Computed values

## AlWNb6 (Cmmm, #65)
DFT (PBEsol) results
density of states within about 0.2 eV of the Fermi level: 0.771 states/eV per atom
shear modulus (Hill average): 65.93 GPa
Young's modulus (Hill average): 177.2 GPa
Poisson's ratio (Hill average): 0.344
longitudinal speed of sound in a polycrystal: 5.438 km/s
transverse speed of sound in a polycrystal: 2.651 km/s

## Hf3S2SeTe3 (R3), -3% biaxial strain in the (0001) plane
r²SCAN+rVV10 results
density of states within about 0.2 eV of the Fermi level: 0.224 states/eV per atom

## ZnTi2N (R-3m, #166)
WC results
density of states within about 0.2 eV of the Fermi level: 0.697 states/eV per atom
mean Fermi velocity: 2.809 10⁵ m/s

## GaFeMo (I4mm, #107)
r²SCAN+SOC results
remark: doubtful
density of states within about 0.2 eV of the Fermi level: 0.688 states/eV per atom

## AlCr5Si4 (P4/mmm, #123)
DFT (PBEsol) results
density of states within about 0.2 eV of the Fermi level: 0.958 states/eV per atom
largest spin moment on one atom: 1.792 μB

## HfCo2Si2 (I4/mmm, #139), -3% biaxial strain parallel to (100)
DFT (PBEsol) results
density of states within about 0.2 eV of the Fermi level: 0.538 states/eV per atom
Drude plasma energy (mean over directions): 4.470 eV
resistivity times mean free path, ρλ (mean over directions): 11.37 10⁻¹⁶ Ω m²
energy relative to the unstrained cell: 28.73 meV/atom
mean in-plane stress, positive in tension: -12.29 GPa

## AgMnSe2 (P-3m1), (11-20) surface, 5.6 Å film
HSE06 hybrid DFT results
density of states within about 0.2 eV of the Fermi level: 0.314 states/eV per atom
spin polarisation near the Fermi level: 100 %
largest spin moment on one atom: 4.391 μB

## YAuAl2 (Cmcm)
SCAN+rVV10 results
density of states within about 0.2 eV of the Fermi level: 0.287 states/eV per atom

## Ni4YSi (Cmmm, #65)
DFT (PBEsol) results
density of states within about 0.2 eV of the Fermi level: 0.606 states/eV per atom

## Re2TaTi (Pmmm, #47)
DFT (PBEsol) results
density of states within about 0.2 eV of the Fermi level: 0.511 states/eV per atom
mean Fermi velocity: 5.986 10⁵ m/s
shear modulus (Hill average): 115.4 GPa
Young's modulus (Hill average): 303.7 GPa
Drude plasma energy (mean over directions): 6.506 eV
resistivity times mean free path, ρλ (mean over directions): 8.924 10⁻¹⁶ Ω m²

## Ag2CuAl2 (R-3m)
r²SCAN+rVV10 results
density of states within about 0.2 eV of the Fermi level: 0.279 states/eV per atom

## GaAu3Mn (P21/m, #11), without spin polarization
DFT (PBEsol) results
density of states within about 0.2 eV of the Fermi level: 1.534 states/eV per atom
energy relative to the ferromagnetic start: 1508 meV per Mn atom

## TaPtF6 (C2/m, #12)
DFT-LDA results
density of states within about 0.2 eV of the Fermi level: 0.488 states/eV per atom

## Pd7Ta (Fm-3m, #225)
MS2 results
density of states within about 0.2 eV of the Fermi level: 0.803 states/eV per atom

## WV4C5 (P-6m2), on the lattice of WMo4C5
HSE06 hybrid DFT results
density of states within about 0.2 eV of the Fermi level: 0.164 states/eV per atom
spin polarisation near the Fermi level: 30.15 %
largest spin moment on one atom: 0.980 μB

## Pd2LaCaSi4 (Amm2, #38)
HSE06 hybrid DFT results
density of states within about 0.2 eV of the Fermi level: 0.302 states/eV per atom

## Ca2Au2Cu3 (C2/m)
BEEF-vdW results
density of states within about 0.2 eV of the Fermi level: 0.317 states/eV per atom

## NaCl-type GaTe
DFT-LDA results
density of states within about 0.2 eV of the Fermi level: 0.383 states/eV per atom
mean Fermi velocity: 11.85 10⁵ m/s
shear modulus (Hill average): 25.23 GPa
Young's modulus (Hill average): 66.66 GPa
elastic constant C11: 117.7 GPa
elastic constant C12: 34.23 GPa

## Co2MnMg (P4/mmm, #123)
r²SCAN+rVV10 results
density of states within about 0.2 eV of the Fermi level: 0.824 states/eV per atom
mean Fermi velocity: 2.421 10⁵ m/s
spin polarisation near the Fermi level: -12.21 %
largest spin moment on one atom: 2.552 μB

## Cu5Rh (Cmmm, #65), (100) surface plane, slab thickness = 5.5 Å
HSE06 hybrid DFT results
density of states within about 0.2 eV of the Fermi level: 0.349 states/eV per atom

## PdO2F (C2221), +3% biaxial strain in the (010) plane, other dimensions held
r²SCAN+SOC results
density of states within about 0.2 eV of the Fermi level: 0.513 states/eV per atom
energy relative to the unstrained cell: 9.994 meV/atom
mean in-plane stress, positive in tension: 4.072 GPa

## Sc4P3S (Cmmm, #65), -0.8% biaxial strain parallel to (100)
vdW-DF-C09 results
density of states within about 0.2 eV of the Fermi level: 0.209 states/eV per atom
energy relative to the unstrained cell: 1.582 meV/atom
mean in-plane stress, positive in tension: -1.855 GPa

## Nb2Ti2CN (P3m1, #156)
r²SCAN+rVV10 results
density of states within about 0.2 eV of the Fermi level: 0.658 states/eV per atom

## ordered Hf3Te0.5Se1.5 (Amm2, #38)
HSE06 hybrid DFT results
density of states within about 0.2 eV of the Fermi level: 0.229 states/eV per atom

## Cr7Mo (I4/mmm, #139), biaxially strained by +2% in the (001) plane, cell otherwise fixed
SCAN results
density of states within about 0.2 eV of the Fermi level: 0.633 states/eV per atom

## Pt2Pu (Fd-3m, #227)
HSE12 results
density of states within about 0.2 eV of the Fermi level: 0.669 states/eV per atom
spin polarisation near the Fermi level: 54.20 %
largest spin moment on one atom: 5.083 μB

## SrNbO3 (Pm-3m), on the lattice of SrRuO3
DFT (PBEsol) results
density of states within about 0.2 eV of the Fermi level: 0.211 states/eV per atom

## LaLuO2 (R-3m, #166), (11-20) surface plane, slab thickness = 10.1 Å
WC results
density of states within about 0.2 eV of the Fermi level: 0.442 states/eV per atom

## TiHf2Te6 (C2/m, #12), -2% biaxial strain parallel to (100)
r²SCAN+D3(BJ) results
density of states within about 0.2 eV of the Fermi level: 0.265 states/eV per atom
energy relative to the unstrained cell: 4.452 meV/atom
mean in-plane stress, positive in tension: -1.194 GPa

## CTe2 (Cmce), at 3 GPa
rVV10 results
density of states within about 0.2 eV of the Fermi level: 0.135 states/eV per atom

## InLa2O2 (I4/mmm, #139)
DFT-LDA results
remark: doubtful: the average over energy may be far from the value at the Fermi level itself, and can even change the other way
density of states within about 0.2 eV of the Fermi level: 0.882 states/eV per atom

## Pt3W (Pm-3n, #223)
DFT-LDA results
density of states within about 0.2 eV of the Fermi level: 0.324 states/eV per atom